r²SCAN gives MnFe2Co3Ni4 [Pmm2, #25] (remark: another spin order may be lower) a total magnetic moment of 18.00 μB per formula unit.

r²SCAN gives RuIrTe4 [P21/c] a total magnetic moment of 0.00 μB per formula unit.

r2SCAN+U gives Y2CrSbO7 [Imma, #74] (remark: the magnetic order is undecided) a total magnetic moment of 3.00 μB per formula unit.

r²SCAN gives Pr3Nb2N6 [I4/mmm] (remark: 4f moments left out) a total magnetic moment of 0.00 μB per formula unit.

r²SCAN gives RbEuZrF7 [Cmcm, #63] a total magnetic moment of 7.0 μB per formula unit.

r2SCAN+rVV10 gives Mg4TeSe3 [R-3m, #166] a total magnetic moment of 0.00 μB per formula unit.

r²SCAN predicts that Ba6La3Cu6Ta3O25 [Pmm2, #25] has a total magnetic moment of 0.00 μB per formula unit.

r²SCAN gives K3Au12Si4 [R3m, #160] a total magnetic moment of 0.00 μB per formula unit.

GGA-PBEsol gives Fe5B2Si [I4/mcm] a total magnetic moment of 8.11 μB per formula unit.

r²SCAN predicts that Ta7Mo5 [P4/mmm, #123] has a total magnetic moment of 0.00 μB per formula unit.

r2SCAN+rVV10 predicts that CaAl4O7 [C2/c, #15] has a total magnetic moment of 0.00 μB per formula unit.

r²SCAN predicts that Co6AlGe [P4/mmm, #123] has a total magnetic moment of 9.34 μB per formula unit.